DFT results

Calculations on InAlAsSb (space group Pmm2, no. 25) with PET-MAD-S 1.6 (machine-learned potential) (remark: without LO-TO splitting) yield a highest optical phonon frequency at Γ of 346 cm⁻¹. Calculations on Ba3Sc4O9 (space group R-3, no. 148) with r2SCAN meta-GGA (remark: without LO-TO splitting) yield a highest optical phonon frequency at Γ of 725 cm⁻¹.